{"formula": "MgGa4O7", "sg": "C2/c", "case": "substitutional Li impurity at the Mg site, under the most favorable growth conditions for the defect", "xc": "r2SCAN with HSE06 band edges", "remark": "further charges may be stable", "energy of formation for net charge 0 with the electron chemical potential at the VBM [eV]": 2.30, "energy of formation for net charge -1 with the electron chemical potential at the VBM [eV]": 3.94}
{"formula": "Rb3PdO2", "sg": "Pnnm", "xc": "Boltzmann equation in r2SCAN", "r2SCAN BTE mode-averaged phonon linewidth normalized by frequency at room temperature [%]": 12.75}
{"formula": "Zr3IrGa3", "sg": "Cmcm", "xc": "r2SCAN", "ρλ product along the least favorable axis [×10⁻¹⁶ Ω m²]": 28.1}
{"formula": "Y3Sc", "sg": "P-6m2", "xc": "r2SCAN", "4d-projected local density of states at the Fermi level per eV per yttrium atom": 0.69, "3d-projected local density of states at the Fermi level per eV per scandium atom": 0.75}
{"formula": "Cu3AgGa2Al2Te8", "sg": "C2", "xc": "PBEsol0", "theoretical band gap [eV]": 1.63}
{"formula": "Ni2AuCu3", "sg": "P4/mmm", "xc": "HSE06", "remark": "without LO-TO splitting", "highest optical phonon frequency at Γ [1/cm]": 251}
{"formula": "Mg17Cd22Sb5N6", "sg": "P4/mmm", "case": "wavelength: 800, thickness: 10", "xc": "r2SCAN", "minimum plasma energy over polarizations [eV]": 0.12, "ratio of the second-largest to the largest principal plasma energy": 1, "reflectivity R(λ = 800 nm) [%]": 88, "−ε′/ε″ (800 nm)": 2.59, "CIELAB lightness": 80, "a*": 8}
{"formula": "TaW7", "sg": "P4/mmm", "xc": "MS-PBEl", "N(E) within ~0.2 eV of E_F [states/eV per atom]": 0.345}
{"formula": "La2Rh3Ir3B4", "sg": "P2/m", "xc": "r2SCAN", "elastic constant C11 [GPa]": 403, "elastic constant C12 [GPa]": 186, "elastic constant C13 [GPa]": 113, "elastic constant C22 [GPa]": 249, "elastic constant C23 [GPa]": 191, "elastic constant C33 [GPa]": 421}
{"formula": "Y2AgSe", "sg": "Cmcm", "xc": "r2SCAN", "elastic constant C11 [GPa]": 111, "elastic constant C12 [GPa]": 35.1, "elastic constant C13 [GPa]": 75.1, "elastic constant C22 [GPa]": 148, "elastic constant C23 [GPa]": 46.2, "elastic constant C33 [GPa]": 113}
{"formula": "C14H18Cl2N6O6Pd", "sg": "P-1", "xc": "r2SCAN+rVV10", "elastic constant C11 [GPa]": 30.0, "elastic constant C12 [GPa]": 9.7, "elastic constant C13 [GPa]": 4.3, "elastic constant C22 [GPa]": 24.7, "elastic constant C23 [GPa]": 6.4, "elastic constant C33 [GPa]": 25.3}
{"formula": "Ca3MgSn2", "sg": "Ibam", "xc": "r2SCAN", "rms displacement u_rms of Sn along [100] at T = 298 K [angstrom]": 0.114, "rms displacement of Sn along the b axis at 298 K [angstrom]": 0.102, "root-mean-square displacement of tin along the c axis at 298 K [angstrom]": 0.107}
{"formula": "Mo16FeNi31", "sg": "Fmm2", "xc": "PBEsol", "volume per atom [Å³/atom]": 11.9}
{"formula": "Sc3TaN4", "sg": "Cmmm", "xc": "r2SCAN+rVV10", "ΔH_f [eV per atom]": -2.08}
{"formula": "NaGaSi2O6", "sg": "C2/c", "case": "temp. 600 K", "xc": "r2SCAN", "cubic anharmonic force as a percentage of the harmonic force at classical thermal displacements": 19, "4ph percentage of the scattering rate of heat-carrying modes": 16, "percentage of κ_lat carried by phonon coherences": 22}
{"formula": "YRh2Ga2(100) slab", "sg": "P4/nmm", "case": "film thickness 8.4 Å", "xc": "HISS", "theoretical band gap [eV]": 0.00}
{"formula": "Be(NO3)2(100) slab", "sg": "I-42d", "xc": "r2SCAN+rVV10", "surface formation energy [J/m^2]": 0.23}
{"formula": "Ag3CrO4F", "sg": "P-43m", "xc": "r2SCAN", "remark": "signs depend on the cell's orientation", "SHG coefficient d14 [pm/V]": 13.1}
{"formula": "YScAu2Cd2", "sg": "P4mm", "case": "4/4 SL", "xc": "PET-OMat-S (machine-learned potential)", "ΔH_f [eV per atom]": -0.53}
{"formula": "CuAl", "sg": "Pm-3m", "case": "+2.4% biaxial strain in the (001) plane", "xc": "HSE06", "lowest Γ-point phonon frequency excluding acoustic modes (imaginary reported as negative) [1/cm]": 237.6}
{"formula": "As8Se9", "sg": "R-3m", "xc": "r2SCAN+rVV10", "4s-projected local density of states at the Fermi level per eV per arsenic atom": 0.001, "4p-projected local density of states at the Fermi level per eV per arsenic atom": 0.012, "4p-projected local density of states at the Fermi level per eV per selenium atom": 0.003}
{"formula": "ZrVGe(001) slab", "sg": "I4/mmm", "case": "outermost layer Zr, subsurface Ge", "xc": "r2SCAN", "local moment on the vanadium atoms nearest the surface [μB]": 1.04}
{"formula": "Ca3Hg2As4", "sg": "C2/m", "xc": "PET-OMat-S (machine-learned potential)", "compression modulus [GPa]": 44}
{"formula": "Bi2Ni2O5", "sg": "P-1", "xc": "r2SCAN+U+rVV10", "volume per atom [Å³/atom]": 14.2}